Simulation summary

monoclinic RbKCoO₃ (P2₁/m); r²SCAN+SOC; magnetocrystalline anisotropy constant 0.19 MJ/m³; magneto-crystalline anisotropy energy E_MCA 0.11 meV per magnetic atom
monoclinic FePd₆Au₂ (C2/m); r²SCAN+SOC; magnetocrystalline anisotropy constant 0.15 MJ/m³; magneto-crystalline anisotropy energy E_MCA 0.13 meV per magnetic atom; magnetic anisotropy field HK 0.85 T; magnetic hardness parameter κ 0.99; upper limit of the energy product 37 kJ/m³; magnetic polarization J (spin only) 0.43 T